amorphous Hf62Nb38 oxide by r²SCAN+rVV10 (remark: a learned potential made the glass) => mean Born charge (Hf) 5.16 e, mean Born charge (Nb) 5.86 e, mean Born charge (O) -2.49 e
glassy IGTO (Sn:In:Ga = 71:20:9) by r²SCAN+rVV10 (remark: a learned potential made the glass) => mean Born charge (Ga) 3.13 e, mean Born charge (In) 3.40 e, mean Born charge (O) -2.09 e, mean Born charge (Sn) 4.12 e
glassy silicon calcium zirconium oxide (Si0.62Ca0.29Zr0.09O1.71) by r²SCAN+rVV10 (remark: a learned potential made the glass) => mean Born charge (Ca) 2.37 e, mean Born charge (O) -1.78 e, mean Born charge (Si) 3.17 e, mean Born charge (Zr) 4.46 e
glassy Se-Te-Ge-Sb (29 at.% Te, 27 at.% Ge and 10 at.% Sb, balance Se) by r²SCAN+rVV10 (remark: a learned potential made the glass) => mean Born charge (Ge) 2.38 e, mean Born charge (Sb) 3.02 e, mean Born charge (Se) -1.77 e, mean Born charge (Te) -1.06 e
glassy silicon germanium titanium boron oxide (Si0.54Ge0.22Ti0.16B0.08O1.96) by r²SCAN+rVV10 (remark: a learned potential made the glass; the cells have voids) => mean Born charge (B) 2.40 e, mean Born charge (Ge) 3.37 e, mean Born charge (O) -1.71 e, mean Born charge (Si) 3.36 e, mean Born charge (Ti) 3.92 e
glassy silicon magnesium lithium oxide (Si0.5Mg0.4Li0.1O1.45) by r²SCAN+rVV10 (remark: a learned potential made the glass) => mean Born charge (Li) 1.06 e, mean Born charge (Mg) 2.01 e, mean Born charge (O) -1.68 e, mean Born charge (Si) 3.03 e
glassy Si24.1Mg6.6Y4.3B3.9O48.8N12.2 by r²SCAN+rVV10 (remark: a learned potential made the glass) => mean Born charge (B) 2.02 e, mean Born charge (Mg) 2.10 e, mean Born charge (N) -2.08 e, mean Born charge (O) -1.80 e, mean Born charge (Si) 3.16 e, mean Born charge (Y) 3.61 e
amorphous Ge22Se53Te25 by r²SCAN+rVV10 (remark: a learned potential made the glass) => mean Born charge (Ge) 2.47 e, mean Born charge (Se) -1.09 e, mean Born charge (Te) 0.19 e